When pyrochlore Lu₂Sn₂O₇ (under an applied pressure of 4 GPa) is calculated with CHGNet 0.3.0 (machine-learned potential), the average volume per atom is 12.4 Å3/atom. We ran r²SCAN+U on CeHg₂Co₃F₁₂ (No. 12) and found that its asymptotic Curie temperature is -75 K. We ran DFT-r2SCAN on HfS (I41md) and found that its lowest zone-centre optic mode frequency (negative when imaginary) is 124.2 1/cm. When Sr2ZnNi2(PO4)4 (P1) is calculated with r²SCAN+U, the mean net atomic charge of Sr from Bader analysis is 1.72 e, the mean net atomic charge of Zn from Bader analysis is 1.42 e, the mean net atomic charge of Ni from Bader analysis is 1.48 e, the mean net atomic charge of P from Bader analysis is 3.86 e and the mean net atomic charge of O from Bader analysis is -1.45 e. We ran DFT-HSE06 on inverse perovskite Ca₃SnO and found that its lowest zone-centre optic mode frequency (negative when imaginary) is 121.8 1/cm. We ran DFT-r2SCAN on PdSe₂S₂ (No. 2) and found that its bandwidth of hyperbolic dispersion is 0.00 eV and its mean interband ε″ (800–2500 nm) is 27. We ran DFT-r2SCAN on Pt2HfGa (Fm-3m) and found that its colour parameter L* is 72, its a* (CIELAB colour) is 9, its CIE 1976 b* coordinate is 15 and its C* value in CIELAB color space is 17. When Ta₄NiIr₇ (No. 12) (+2% biaxial strain in (001), no Poisson relaxation) is calculated with DFT-PBEsol (remark: without LO-TO splitting), the highest-frequency Γ mode without LO–TO splitting is 188 1/cm. We ran DFT-r2SCAN on Gd₃FeGaS₇ (No. 173) and found that its electron density-of-states effective mass is 6.4 m_0, its Nc at 300 K is 4.1e+20 cm^-3, its separation between the lowest conduction band and the next one of the same spin is 0.19 eV, its energy offset to the CBM of the other spin channel is 0.01 eV, its hole effective mass mh* is 4.2 m_0 and its hole density-of-states effective mass is 4.0 m_0. We ran DFT-r2SCAN on MnFeSn₄ (No. 97) and found that its electronic DOS at the Fermi energy is 0.46 per eV per atom. We ran r²SCAN+rVV10 on Y4CBi2 (I4/mmm) and found that its total spin magnetization with SOC is 0.63 μB per formula unit. We ran HSE06+D3 on Cd₂(OH)SCl (No. 166) and found that its computed lowest direct bandgap is 1.91 eV, its computed band-gap energy (incl. SOC) is 1.88 eV, its density is 5.18 g/cm3 and its energy above the lowest-energy combination of other phases is 80 meV per atom.